First-principles data

MnSn2 (I4/mcm) was studied in r2SCAN, where its one-dimensional rms displacement of Mn atoms at 298 K equals 0.091 Å and its one-dimensional rms displacement of Sn atoms at 298 K equals 0.104 Å. Within PBEsol, AgCu8 (I4/mmm) is found to have a formation energy of 0.0 eV per atom.